First-principles data

## C5H5Cl2CuNO (P2_1/c, monoclinic)
r²SCAN+rVV10 results
unit-cell volume (60 atoms): 722.4 Å³

## Cs3PaPu3Se8 (R-3m)
r²SCAN+rVV10 results
unit cell volume (hexagonal axes): 1600 Å³
number of atoms in the cell: 45

## SrCa3S4 (P4/mmm)
PET-OMAD-S (machine-learned potential) results
unit cell volume (8 atoms): 187.9 Å³

## Heusler MnFe2Si
PBE results
cell volume: 175.6 Å³
number of atoms in the cell: 16

## Bi3SbTe6 (R-3m, rhombohedral)
optB86b-vdW results
conventional cell volume (hexagonal axes): 2045 Å³
number of formula units Z: 6

## RbSb (P2_12_12_1, orthorhombic)
HSEsol results
volume of the unit cell (16 atoms): 667.7 Å³

## L1₁-ordered PtCu
vdW-DF-cx results
unit-cell volume (hexagonal axes, Z = 3): 81.27 Å³

## PbHgSe2 (P3m1)
r²SCAN+D3(BJ) results
cell volume V: 258.1 Å³
number of formula units Z: 2

## Cu2AlInTe4 (I-4, tetragonal)
r²SCAN results
unit cell volume: 461.2 Å³
number of formula units Z: 2
volume per atom: 28.83 Å³

## AlAgSeS (P3m1, trigonal)
PBEsol results
cell volume: 232.0 Å³
number of formula units Z: 3

## Be5Pt (F-43m, cubic)
PBE results
cell volume: 212.9 Å³
number of formula units Z: 4

## VPO4·H2O (C2/c)
r²SCAN+U+rVV10 results
unit cell volume (Z = 4): 344.2 Å³
volume per atom: 9.560 Å³